Task: estimate the r2SCAN+rVV10 result for the (110) surface of Ag2Ga2TeSe3 in C2 (ending in Ag over Se, from the bulk band edges).
Answer: surface ionization energy 5.51 eV

Q: What does r2SCAN+rVV10 give for a (100) slab of ZnSb2 in P4_32_12, no. 96?
A: The surface ionization energy is 4.74 eV.